Computed values

Crystal  Space group  Method  Result
orthorhombic CuZnGaSb2  Pmmm, orthorhombic  PBE  unit cell volume (Z = 1) 110.2 Å³
monoclinic C12TeF10 (bis(pentafluorophenyl) telluride)  P21, monoclinic  r2SCAN+rVV10  unit cell volume 592.0 Å³; number of atoms in the cell 46
K2Te  Fm-3m  PBEsol  unit cell volume (12 atoms) 525.3 Å³
tetragonal Zr2VZnN  P4/mmm, tetragonal  r2SCAN  unit cell volume (Z = 1) 78.55 Å³